Simulation summary

Q: What does r2SCAN+rVV10 give for C8H6BrN3O (P-1)?
A: The energy above the convex hull is 409 meV atom⁻¹, the cohesive energy of the solid is 4.93 eV per atom and the volumetric mass density is 1.91 g/cm³.

Task: estimate the r2SCAN+rVV10 result for Fr2NaNdBr6 (Fm-3m, no. 225) (remark: 4f levels left out).
Answer: energy above the convex hull 0.0 meV atom⁻¹, volumetric mass density 4.88 g/cm³ and SOC-corrected formation energy -2.063 eV per atom

Task: estimate the DFT-r2SCAN result for Li2PbNpS4 (P2/m).
Answer: energy above the convex hull 35 meV atom⁻¹, cohesive energy of the solid 4.19 eV per atom, volumetric mass density 5.54 g/cm³ and SOC-corrected formation energy -1.382 eV per atom

Q: What does r2SCAN+U give for ZnCrTi(PO$_{4}$)$_{3}$ (#161)?
A: The energy above the convex hull is 8 meV atom⁻¹ and the volumetric mass density is 3.48 g/cm³.